DFT results

[r2SCAN+rVV10] HgAl2Te4 (space group P-42m): unit cell volume (Z = 1) = 224.8 Å³, volume per atom = 32.11 Å³
[DFT (PBEsol)] Ca2CuAu (space group Cmmm): cell volume V = 176.5 Å³, number of atoms in the cell = 8
[r2SCAN meta-GGA] LiLuO2 (space group I41/amd): conventional cell volume = 380.8 Å³, number of atoms in the cell = 32
[r2SCAN meta-GGA] Ca7HfN6 (calcium hafnium nitride) (space group Ibam, no. 72): volume of the conventional unit cell (56 atoms) = 961.0 Å³